Calculated properties

compound	symmetry	functional	result
NaCl-type tin telluride	-	r2SCAN meta-GGA	conventional cell volume (8 atoms) 258.4 Å³
HfTiCu3	P4/nmm, tetragonal	r2SCAN meta-GGA	unit-cell volume 145.7 Å³; number of formula units Z 2
MgBr2 (magnesium bromide)	P42/mnm, tetragonal	PET-MAD-S 1.6+D3(BJ) (machine-learned potential)	unit cell volume 156.8 Å³; number of formula units Z 2; volume per atom 26.14 Å³
Ta6W5Al	Immm, orthorhombic	r2SCAN meta-GGA	cell volume V 403.4 Å³; number of atoms in the cell 24; volume per atom 16.81 Å³
Cd4SrO5	I4/m, tetragonal	r2SCAN meta-GGA	conventional cell volume (20 atoms) 275.5 Å³; volume per atom 13.78 Å³
RbZn2N2O2F7	C2/m, monoclinic	HSE06+D3	volume of the conventional unit cell (28 atoms) 357.0 Å³; volume per atom 12.75 Å³
In3P2As	I-4m2, tetragonal	SevenNet-l3i5 (machine-learned potential)	cell volume V (12 atoms) 329.5 Å³
Sn2Ge7Si3	P3m1	r²SCAN+SOC	volume of the unit cell 287.6 Å³; number of atoms in the cell 12